Computed values

With PBEsol, we obtain for AlGaAs2 (No. 123) a unit cell volume of 73.49 Å³ and a number of formula units Z of 1.
With PBEsol, we obtain for AuCu3-type LaBi3 a unit-cell volume (4 atoms) of 120.5 Å³.
With PBEsol, we obtain for Au2Te2Se (No. 12) (remark: doubtful: the cells may differ in a second way, such as a distortion that only some of them made, so their differences needn't come from the stated change) a cell volume of 230.5 Å³, a number of formula units Z of 2 and a volume per atom of 23.05 Å³.
Calculations on YTaN2O (No. 26) with SevenNet-0 (machine-learned potential) yield a cell volume of 252.6 Å³, a number of atoms in the cell of 20 and a volume per atom of 12.63 Å³.